Calculated properties

Formula, Space group, Case, Theory, Remark, Result
FeAlSi, C2/m, -, PBEsol+DMFT, -, computed band gap 0.00 eV
NaMgHgSb, F-43m, -, r2SCAN+SOC, -, r2SCAN gap with the coupling 0.25 eV
Cr7Ge, Pm-3, -1% (111) biaxial strain, HSE06, -, volume 11.3 Å³/atom
hexagonal GaN, -, gallium–boron defect pair (Ga_i–B_Ga), HSE06, B_Ga–Ga_i(+3) has rearranged away from the named sites, binding energy (positive if they attract) (B_Ga(0) + Ga_i(+3) → B_Ga–Ga_i(+3)) 3.31 eV
C18H30Br2N6O8, P-1, -, r2SCAN+rVV10, -, field gradient Vzz (Br) -4.31 ×10²¹ V/m²; field gradient's asymmetry (Br) 0.59; quadrupole coupling size (Br) 32.2 MHz; highest NQR line (Br) 17.0 MHz
NbO(AsO4), P4/n, "oxygen-site fluorine (F_O), Wyckoff site 2c, atomic coordinates 0.25, 0.25, 0.73", r2SCAN with HSE06 band edges, further charges may be stable, zero phonon line (hole capture at charge 0) 4.02 eV; relaxation energy (hole capture at charge 0) 0.69 eV; mean phonon energy (hole capture at charge 0) 93 meV; lower bound on the Huang Rhys factor (hole capture at charge 0) 7.4; classical barrier to nonradiative capture (hole capture at charge 0) 4.01 eV; emission peak if radiative (hole capture at charge 0) 3.33 eV
Hf4FeNiP2, Pm, -, r²SCAN, -, states at the Fermi level per eV per atom of its element (Hf 5d) 0.62; states at the Fermi level per eV per atom of its element (Fe 3d) 0.76; states at the Fermi level per eV per atom of its element (Ni 3d) 0.41; states at the Fermi level per eV per atom of its element (P 3p) 0.081
Ni3PtSi4, P21/m, -, r2SCAN with the coupling to phonons, -, Sommerfeld coefficient γ in r2SCAN 6.59 mJ/(mol K²)
Sr2Cu3O2Se2, I4/mmm, -, r²SCAN, -, bulk over shear modulus 1.83; longitudinal sound speed 4.68 km/s; transverse sound speed 2.63 km/s; mean sound speed 2.93 km/s; Debye temperature 341 K; minimum lattice thermal conductivity 0.85 W/(m K)
Au8AgZn5, I-4, "zinc-site magnesium (Mg_Zn) (site 1 of 2), 1 out of 10", LDA, -, density of states within about 0.4 eV of the Fermi level 0.275 states/eV per atom
CdPbAs8, P-1, -, r2SCAN+rVV10, -, bulk modulus 46 GPa
Tm2HfN3, Immm, -, "r2SCAN, for the best-conducting or the mean polarisation", -, energy of the lowest plasmon for the best-conducting or the mean polarisation 2.19 eV
Co2NiAl4, R-3m, -, r²SCAN, -, colour CIELAB (L*) 76; colour CIELAB (a*) 0.00; colour CIELAB (b*) 11; colour CIELAB (C*) 11
MgCu8Ga3, P3m1, -, r²SCAN, -, formation energy -0.02 eV/atom
Ni2RuRh2, P-3m1, -, r²SCAN, -, unscreened plasma energy of free electrons 6.01 eV; least unscreened plasma energy over polarisations 4.12 eV; lowest plasmon 9.64 eV; plasmonic quality −ε1/ε2 at 633 nm 0.97; sunlight absorbed by an opaque piece 20 %; daylight through a 10 nm film 11 %
CuAgAsP3, P21/c, -, r2SCAN+rVV10, -, density 5.18 g/cm³; energy above competing phases 55 meV/atom; cohesive energy 3.55 eV/atom
"hexagonal Zn (0001)/cubic Cu (100), coincidence cell 3", -, -, r2SCAN+rVV10, -, work of separation 2.27 J/m²; shortest distance across 2.43 Å; contact potential -0.363 eV
Zr8Ge3Si12P, Pmm2, -, r²SCAN, -, net magnetic moment 0.00 μB/atom
AuPO4, C2/c, T = 300 K, r²SCAN, -, lattice thermal conductivity (a) 17 W/(m K); lattice thermal conductivity (b) 5.5 W/(m K); lattice thermal conductivity (c) 14 W/(m K)
Y4N3, Pm-3m, "nitrogen-site oxygen (O_N), 1 out of 24", BLYP, doubtful: it includes the strain energy of another functional's geometry, substitution energy -2.58 eV
MgSc2ZrO6, Ibca, -, r²SCAN, -, bulk modulus 169 GPa
tetragonal Cs2HgO2 (001)/hexagonal BN (0001) heterojunction, -, -, r2SCAN+rVV10 with HSE06 band edges, -, valence offset (film less substrate) 2.91 eV; conduction offset (film less substrate) 0.804 eV
P-4m2 Ga2AsP(100) [zincblende (110)] on F-43m SiGe(110), -, -, HSE06, not checked against measurements, valence offset (film less substrate) -0.49 eV; conduction offset (film less substrate) 0.25 eV
AcSnO, P4/nmm, -, r²SCAN, -, formation energy -2.31 eV/atom